Simulation summary

Formula; Space group; Case; Functional; Remark; Result
Ca7Sr; Fm-3m, No. 225; La incorporated on the Sr sublattice, 1 out of 4; HSE06; -; mean density of states in a window of roughly ±0.4 eV centred on EF 0.962 states/eV per atom
BiLaSeY; Cm, No. 8; -; rVV10; -; mean density of states in a window of roughly ±0.4 eV centred on EF 0.473 states/eV per atom
CHfNZr; P3m1, No. 156; P incorporated on the C sublattice (site 1 of 3), 8.33% P substitution; HSE06; -; mean density of states in a window of roughly ±0.4 eV centred on EF 0.215 states/eV per atom
NbW4RuC6; P-6m2; -; PBEsol; -; "mean density of states in a window of roughly ±0.4 eV centred on EF 0.319 states/eV per atom; Voigt–Reuss–Hill shear modulus 236.9 GPa; E_Hill 587.9 GPa; C11 657.1 GPa; C12 232.2 GPa; C13 182.9 GPa"
CN5Ti6; P-3m1, No. 164; B incorporated on the N sublattice (site 3 of 3), 1 out of 20; HSE06; -; mean density of states in a window of roughly ±0.4 eV centred on EF 0.299 states/eV per atom
Nb5Pd2; I4/mmm, No. 139; neutral Pd on the Nb site (next to 9 Nb and 5 Pd), 35-site supercell; r²SCAN+SOC; -; mean density of states in a window of roughly ±0.4 eV centred on EF 0.899 states/eV per atom
Hf2Rh9Ti; P-3m1, No. 164; -; HSE06; -; "mean density of states in a window of roughly ±0.4 eV centred on EF 0.570 states/eV per atom; Voigt–Reuss–Hill shear modulus 141.3 GPa; E_Hill 356.7 GPa; C11 460.3 GPa; C12 156.3 GPa; C13 132.7 GPa"
ReOs; Pmma; -; LAK; -; mean density of states in a window of roughly ±0.4 eV centred on EF 0.615 states/eV per atom
CoMgPtSi2; C2/m, No. 12; superlattice with 1/1 periodicity; r2SCAN; -; mean density of states in a window of roughly ±0.4 eV centred on EF 0.465 states/eV per atom
H4HfV2; I41/a, No. 88; Ni incorporated on the vanadium sublattice, 12.5% Ni substitution; PBEsol; -; mean density of states in a window of roughly ±0.4 eV centred on EF 0.459 states/eV per atom
TaNbWMo; Cmm2; -; PBEsol; doubtful; mean density of states in a window of roughly ±0.4 eV centred on EF 0.685 states/eV per atom
GeMgRh4Zn2; P4/mmm, No. 123; Ni incorporated on the Zn sublattice (site 2 of 2), 1 out of 8; r2SCAN; -; "mean density of states in a window of roughly ±0.4 eV centred on EF 0.375 states/eV per atom; electron spin polarization in an energy window around EF -12.17 %; net μ_spin per cell 1.845 Bohr magnetons; maximum local spin moment 1.092 Bohr magnetons"
CN3Nb2Ta2; Cm, No. 8; -; v2-sregTM; -; mean density of states in a window of roughly ±0.4 eV centred on EF 0.305 states/eV per atom
Ta5Mo3; I4mm; -; HSE06; -; mean density of states in a window of roughly ±0.4 eV centred on EF 0.729 states/eV per atom
MoReS2Te2; Cm, No. 8; shear strain of +1.2% between the [001] and [010] directions; HSE06+D3(BJ); -; mean density of states in a window of roughly ±0.4 eV centred on EF 0.160 states/eV per atom
B6C; R-3m, No. 166; -; SCAN; -; mean density of states in a window of roughly ±0.4 eV centred on EF 0.142 states/eV per atom
Cu3Au-type InPt3; -; Sb incorporated on the In sublattice, 1 out of 8; r2SCAN; -; mean density of states in a window of roughly ±0.4 eV centred on EF 0.613 states/eV per atom
Ta2TiSiC4; P3m1; P3m1 order with 30% unlike pairs; PBEsol; -; "mean density of states in a window of roughly ±0.4 eV centred on EF 0.361 states/eV per atom; energy relative to the P3m1 ordering with 40% unlike pairs -8.707 meV per atom"
Li2Mn2Se6Ti; P-31m, No. 162; -; PBEsol; -; "mean density of states in a window of roughly ±0.4 eV centred on EF 0.511 states/eV per atom; electron spin polarization in an energy window around EF -38.18 %; maximum local spin moment 2.315 Bohr magnetons"
RuCu3Al6; P3m1; Pb substituting for Al (site 1 of 6), 1 in 18; HSE06; -; mean density of states in a window of roughly ±0.4 eV centred on EF 0.176 states/eV per atom
Co3Si2; P-3m1, No. 164; Sb incorporated on the Si sublattice, 1 out of 12; r²SCAN+SOC; -; mean density of states in a window of roughly ±0.4 eV centred on EF 0.381 states/eV per atom
Al3Hf2Ir; R-3m, No. 166; neutral Ir vacancy, 24-site supercell; r2SCAN; -; mean density of states in a window of roughly ±0.4 eV centred on EF 0.639 states/eV per atom
Co4FeMn2Ni5; Pmm2, No. 25; biaxial ε∥ = -1.5%, (001) plane; PBEsol; -; "mean density of states in a window of roughly ±0.4 eV centred on EF 1.258 states/eV per atom; electron spin polarization in an energy window around EF 6.88 %; maximum local spin moment 2.726 Bohr magnetons; E_strained − E_unstrained 4.476 meV per atom; mean in-plane normal stress in the tension-positive convention -4.394 GPa"
FeRu5Sn6; C2/m, No. 12; -; PBEsol; -; "mean density of states in a window of roughly ±0.4 eV centred on EF 0.877 states/eV per atom; electron spin polarization in an energy window around EF -18.92 %; highest Γ-point phonon frequency of the simulation cell 257.9 cm-1; maximum local spin moment 2.595 Bohr magnetons; energy of mixing ΔE_mix (reference states: FeSn and RuSn, both in space group P6/mmm) -43.26 meV per atom"
AgGa6Sn; Amm2, No. 38; -; BEEF-vdW; -; mean density of states in a window of roughly ±0.4 eV centred on EF 0.376 states/eV per atom
WC-type NbN; P-6m2; Cu substituting for Nb, 1 in 18; HISS; -; mean density of states in a window of roughly ±0.4 eV centred on EF 0.086 states/eV per atom
Nb2PdS6; C2/m, No. 12; Cl incorporated on the S sublattice (site 1 of 3), 1 out of 18; r2SCAN; -; mean density of states in a window of roughly ±0.4 eV centred on EF 0.174 states/eV per atom
Ni6PdW; P4/mmm, No. 123; neutral Ni vacancy (next to 8 Ni and 4 Pd), 32-site supercell; r2SCAN; -; "mean density of states in a window of roughly ±0.4 eV centred on EF 0.971 states/eV per atom; electron spin polarization in an energy window around EF -10.80 %; maximum local spin moment 0.976 Bohr magnetons"
CaPd6Y; P4/mmm, No. 123; La incorporated on the Ca sublattice, 1 out of 4; r2SCAN; -; mean density of states in a window of roughly ±0.4 eV centred on EF 0.600 states/eV per atom
BiInNi2O6; R3; Sn substituting for Bi, 1 in 4; SCAN+rVV10; -; "mean density of states in a window of roughly ±0.4 eV centred on EF 0.263 states/eV per atom; electron spin polarization in an energy window around EF 57.14 %; net μ_spin per cell 9.005 Bohr magnetons; maximum local spin moment 1.414 Bohr magnetons"
As4La2Pt3Ru; P-4m2, No. 115; -; HSE03; -; mean density of states in a window of roughly ±0.4 eV centred on EF 0.382 states/eV per atom
Ge3PbSiSn; Cc, No. 9; -; rSCAN; -; mean density of states in a window of roughly ±0.4 eV centred on EF 0.059 states/eV per atom